{"compound": "amorphous Al2O3", "system": "F on O's site, mean over sites", "method": "HSE06", "remark": "this method failed its lab check; a learned potential made the glass; the carrier often lies away from the defect", "acceptor level (0/1-) above E_v [eV]": 4.40, "acceptor level (0/1-) below E_c [eV]": 1.07, "transition level (1+/1-) above E_v [eV]": 4.90, "transition level (1+/1-) below E_c [eV]": 0.56}
{"compound": "InGa3N4", "space_group": "Cm", "system": "Si_Ga, 2a site at (0.5, 0, 0.5)", "method": "r2SCAN with HSE06 band edges", "remark": "further charges may be stable", "donor level (1+/0) above E_v [eV]": 2.16, "donor level (1+/0) below E_c [eV]": 0.02}
{"compound": "CdBeS2", "space_group": "I-42d", "system": "S vacancy", "method": "HSE06", "transition level (2+/0) above E_v [eV]": 1.54, "transition level (2+/0) below E_c [eV]": 1.98}
{"compound": "pyrite-type ruthenium diselenide", "system": "I_Se", "method": "r2SCAN with HSE06 band edges", "donor level (1+/0) above E_v [eV]": 1.25, "donor level (1+/0) below E_c [eV]": 0.01}
{"compound": "YCuSe2", "space_group": "P2/m", "system": "Se vacancy, site 2n at 0.26 0.5 0.17", "method": "r2SCAN with HSE06 band edges", "transition level (2+/0) above E_v [eV]": 0.79, "transition level (2+/0) below E_c [eV]": 0.82}
{"compound": "chalcopyrite GaAlAs2", "space_group": "I-42d", "system": "Mg_Ga", "method": "HSE06", "acceptor level (0/1-) above E_v [eV]": 0.05, "acceptor level (0/1-) below E_c [eV]": 2.03}
{"compound": "Rb2Pt3S4", "space_group": "Fmmm", "system": "Rb_Pt, 8e site (0.25, 0.25, 0)", "method": "r2SCAN+rVV10 with HSE06 band edges", "remark": "further charges may be stable", "acceptor level (0/1-) above E_v [eV]": 0.64, "acceptor level (0/1-) below E_c [eV]": 1.73}
{"compound": "SrLaMgTaO6", "space_group": "Pc", "system": "V_Sr", "method": "DD-RSH-CAM", "double donor level (2+/1+) above E_v [eV]": 1.90, "double donor level (2+/1+) below E_c [eV]": 5.28, "double acceptor level (1-/2-) above E_v [eV]": 2.29, "double acceptor level (1-/2-) below E_c [eV]": 4.89}